DFT results

According to HSE06+D3, CaGa2Te4 (R-3m, #166) has a unit cell volume (hexagonal axes) of 651.2 Å³ and a number of formula units Z of 3.
At the PBEsol level, ZrSc3Ir6In4 (Pm, #6) shows a unit cell volume (14 atoms) of 255.3 Å³.
According to r2SCAN, Sr3Zr2NbO9 (P-3m1, #164) has a unit-cell volume (15 atoms) of 208.3 Å³ and a volume per atom of 13.89 Å³.
At the rigid-ion Morse (force field) level, MgZnGeO4 (Imma) shows a cell volume V (Z = 4) of 285.7 Å³ and a volume per atom of 10.20 Å³.